{"compound": "AlCdAsSe", "space_group": "R3m", "system": "electrons", "method": "HSE06+SOC", "Seebeck coefficient S at T = 600 K and doping concentration 1e+18 cm⁻³ [μV/K]": -318, "Seebeck coefficient S at T = 600 K and doping concentration 1e+19 cm⁻³ [μV/K]": -141, "Seebeck coefficient S at T = 600 K and doping concentration 1e+20 cm⁻³ [μV/K]": -44}
{"compound": "Ba2CaB6O12", "space_group": "R-3c", "system": "electrons", "method": "r2SCAN+SOC", "Seebeck coefficient S at T = 600 K and doping concentration 1e+18 cm⁻³ [μV/K]": -512, "Seebeck coefficient S at T = 600 K and doping concentration 1e+19 cm⁻³ [μV/K]": -316, "Seebeck coefficient S at T = 600 K and doping concentration 1e+20 cm⁻³ [μV/K]": -138}
{"compound": "zinc oxalate", "space_group": "P2_1/c", "system": "electrons", "method": "r2SCAN+SOC", "Seebeck coefficient S at T = 600 K and doping concentration 1e+18 cm⁻³ [μV/K]": -816, "Seebeck coefficient S at T = 600 K and doping concentration 1e+19 cm⁻³ [μV/K]": -617, "Seebeck coefficient S at T = 600 K and doping concentration 1e+20 cm⁻³ [μV/K]": -419, "Seebeck coefficient S at T = 600 K and doping concentration 1e+21 cm⁻³ [μV/K]": -222}
{"compound": "sodium pentasulfide", "space_group": "Pnma", "system": "holes", "method": "HSE06+SOC", "Seebeck coefficient S at T = 600 K and doping concentration 1e+18 cm⁻³ [μV/K]": 717, "Seebeck coefficient S at T = 600 K and doping concentration 1e+19 cm⁻³ [μV/K]": 519, "Seebeck coefficient S at T = 600 K and doping concentration 1e+20 cm⁻³ [μV/K]": 322, "Seebeck coefficient S at T = 600 K and doping concentration 1e+21 cm⁻³ [μV/K]": 135}
{"compound": "RbCaAs", "space_group": "P4/nmm", "system": "holes", "method": "r2SCAN+SOC", "Seebeck coefficient S at T = 600 K and doping concentration 1e+18 cm⁻³ [μV/K]": 819, "Seebeck coefficient S at T = 600 K and doping concentration 1e+19 cm⁻³ [μV/K]": 620, "Seebeck coefficient S at T = 600 K and doping concentration 1e+20 cm⁻³ [μV/K]": 422, "Seebeck coefficient S at T = 600 K and doping concentration 1e+21 cm⁻³ [μV/K]": 227}
{"compound": "triclinic CaGe2O5", "system": "holes", "method": "r2SCAN+SOC", "Seebeck coefficient S at T = 600 K and doping concentration 1e+18 cm⁻³ [μV/K]": 780, "Seebeck coefficient S at T = 600 K and doping concentration 1e+19 cm⁻³ [μV/K]": 582, "Seebeck coefficient S at T = 600 K and doping concentration 1e+20 cm⁻³ [μV/K]": 384, "Seebeck coefficient S at T = 600 K and doping concentration 1e+21 cm⁻³ [μV/K]": 187}
{"compound": "MgSb2Te4", "space_group": "R-3m", "system": "holes", "method": "r2SCAN+SOC", "remark": "The undoped crystal's own electrons and holes change the coefficient by 10 μV/K or more up to 10¹⁸ per cm³ at 600 K and up to 10¹⁹ at 900 K, and the second set's often at heavier doping and lower temperature too. Those values, of which some even have their sign reversed, hang on the gap, and on giving electrons and holes the same relaxation time. r2SCAN usually makes a gap too narrow. HSE06 gives these bands a gap of 0.48 eV", "Seebeck coefficient S at T = 600 K and doping concentration 1e+18 cm⁻³ [μV/K]": 205, "Seebeck coefficient S at T = 600 K and doping concentration 1e+19 cm⁻³ [μV/K]": 276, "Seebeck coefficient S at T = 600 K and doping concentration 1e+20 cm⁻³ [μV/K]": 133, "Seebeck coefficient S at T = 600 K and doping concentration 1e+21 cm⁻³ [μV/K]": 118}
{"compound": "MgCuYTe3", "space_group": "P2_1/m", "system": "holes", "method": "r2SCAN+SOC", "remark": "The undoped crystal's own electrons and holes change the coefficient by 10 μV/K or more up to 10¹⁸ per cm³ at 600 K and up to 10¹⁹ at 900 K, and the second set's often at heavier doping and lower temperature too. Those values hang on the gap, and on giving electrons and holes the same relaxation time. r2SCAN usually makes a gap too narrow. HSE06 gives these bands a gap of 0.88 eV", "Seebeck coefficient S at T = 600 K and doping concentration 1e+18 cm⁻³ [μV/K]": 472, "Seebeck coefficient S at T = 600 K and doping concentration 1e+19 cm⁻³ [μV/K]": 338, "Seebeck coefficient S at T = 600 K and doping concentration 1e+20 cm⁻³ [μV/K]": 160}